Simulation summary

Calculations on HfZrTiGeO8 (I-4) with DFT (r2SCAN) yield a hole mass (harmonic mean over directions) of 2.150 m_e, a shear modulus (Hill average) of 56.45 GPa, a Young's modulus (Hill average) of 156.3 GPa, an elastic constant C11 of 410.0 GPa, an elastic constant C12 of 191.3 GPa and an elastic constant C13 of 130.9 GPa. With r2SCAN+rVV10, we obtain for LiYI₄ (P2/m, #10) a density of 4.53 g/cm³, an energy above competing phases of 10 meV/atom and a cohesive energy of 3.49 eV/atom.